Calculated properties

When indium monotelluride (P-6m2, #187) is calculated with r²SCAN+rVV10 and r²SCAN, the frequency of the most intense IR-active phonon is 144 cm-1, the integrated molar absorption coefficient of the strongest IR band is 145 km/mol, the total infrared intensity is 192 km/mol and the frequency of the highest polar LO mode is 167 cm-1.
We ran r²SCAN+rVV10 on BiLa4Te3 (R-3m, #166) and found that its real part of the dielectric function at 633 nm is 4.4 and its optical dielectric constant (imaginary part, 633 nm) is 5.5.
We ran r²SCAN on VBa4N4 (P-1, #2) and found that its energy above the convex hull is 26 meV atom⁻¹, its cohesive energy is 4.59 eV/atom and its crystallographic density Dx is 5.31 g/cm3.
When rhombohedral alite (tricalcium silicate) (uniaxially strained by +0.5% along [0001]) is calculated with PBEsol, the minimum optical phonon frequency ω_min at the Γ point (imaginary modes negative) is 72.60 cm-1, the orientationally averaged electronic relative permittivity εr,∞ is 3.276, the long-wavelength refractive index n∞ averaged over polarisation directions is 1.810 and the birefringence Δn (ne − no) is 0.004. Measurements on unstrained Ca3SiO5 (hatrurite, R3m) find a size of the birefringence of 0.006 (at 589 nm, approximate value, natural mineral). Measurements on unstrained Ca3SiO5 (hexagonal, R3m) find a refractive index of 1.716 (at 589 nm, along c).
We ran r²SCAN on Hg4Na2K (I4/mmm, #139) and found that its unscreened Drude plasma frequency ħω_p is 4.45 eV, its lowest of the three principal unscreened plasma energies is 3.29 eV, its lowest bulk plasmon energy is 2.22 eV, its spectral width of the transmission window above the plasmon is 0.00 eV, its localised surface plasmon Q factor (−ε1/ε2) for 633 nm light is 0.87 and its solar absorptance αs (opaque) is 43 %.
When Hg5S2Se3 (I-4m2, #119) is calculated with Stillinger-Weber (force field), the minimum optical phonon frequency ω_min at the Γ point (imaginary modes negative) is 37.09 cm-1.
We ran r²SCAN+SOC on Al3O3N (R-3m, #166) and found that its spin splitting ΔEVB is 0.00 meV, its valence-band linear Rashba/Dresselhaus spin-splitting coefficient is 0.00 eV Å, its magnitude of the conduction-band spin splitting is 0.00 meV and its spin-splitting strength α in the conduction band is 0.00 eV Å.
We ran r²SCAN+SOC on Na2KAsBr6 (R3, #146) and found that its SOC-corrected r2SCAN band gap is 3.35 eV.
We ran PBEsol on Sn2Nb3Hf3 (R-3, #148) (superlattice period 2 + 2) and found that its cell volume per atom is 20 Å3/atom.
When Pb2Al2O5 (Immm) is calculated with r²SCAN, the cell volume per atom is 21 Å3/atom.
We ran r²SCAN+rVV10 shifted to the HSE06 gap on HgCsBr2 (I-42m, #121) and found that its calculated absorption onset energy minus bandgap is 0.02 eV, its direct absorption onset at α = 10 μm⁻¹ is 2.52 eV, its absorption coefficient at 589 nm from direct transitions is 5.6 per μm and its ideal solar cell efficiency for a 0.5 μm thick absorber with direct absorption only is 31.7 %.
We ran r²SCAN on ZnSc2Y6 (P4_2/mnm, #136) and found that its magnetic moment is 0.0 Bohr magnetons per atom.
When Si on Al's site next to a vacancy of Al in wurtzite AlN (P63mc) is calculated with PBE0, the ε(2+/+) − Ev is 0.62 eV, the ε(+/0) − Ev is 1.72 eV, the acceptor ionization energy (0/-) is 2.41 eV and the ε(-/2-) − Ev is 2.79 eV.
When NiTlSbCl6 (P312, #149) is calculated with r²SCAN+U+rVV10, the electron band mass is 19.00 m_e.
When the (010) facet of GaZn3Li (P2_1/m, #11) is calculated with r²SCAN, the workfunction is 4.2 eV.
When Zr3PtGa5 (P-62m) is calculated with PBEsol, the bulk resistivity at room temperature is 100 μΩ-cm.
When ScMnF7 (P2_1, #4) is calculated with r²SCAN+U, the calculated volume deformation potential of the minimum direct band gap is -2.09 eV, the d ln μ/d ln V of the magnetic moment μ is 0.03 and the B is 48.1 GPa.
When CoFeHfSi2 (I-4m2, #119) is calculated with r²SCAN, the Hf 5d contribution to N(EF) in states per eV per Hf atom is 0.61, the Fe 3d contribution to N(EF) in states per eV per Fe atom is 0.83, the Co 3d contribution to N(EF) in states per eV per Co atom is 0.51 and the Si 3p contribution to N(EF) in states per eV per Si atom is 0.10.
When Mg3CdTe4 (P-4m2) is calculated with r²SCAN+rVV10 with HSE06 band edges, the p-type doping limit above the VBM is 0.21 eV and the n-type Fermi-level limit below the conduction band edge is 0.21 eV.
We ran LDA on SrBaAsI (R3m, #160) (ε_biax = -1.6% in the (11-20) plane) and found that its elastic strain energy is 3.618 meV atom⁻¹ and its half-trace of the in-plane stress tensor (compression negative) is -1.018 GPa.
When Sn2Zn4Ca3 (C2/m, #12) is calculated with r²SCAN, the spectral width of the hyperbolic regime is 0.00 eV and the average interband ε₂ between 800 and 2500 nm is 25.
We ran r²SCAN+U+rVV10 on MnCuCl5 (C2/c, #15) and found that its energy above the convex hull is 60 meV atom⁻¹ and its crystallographic density Dx is 3.10 g/cm3.
When CoFeBr6 (C2/m) is calculated with r²SCAN+U+rVV10, the cell volume per atom is 28 Å3/atom.
We ran r²SCAN+SOC on C14H19NO4S (P2_1, #4) and found that its spin splitting ΔEVB is 1 meV and its magnitude of the conduction-band spin splitting is 0.00 meV.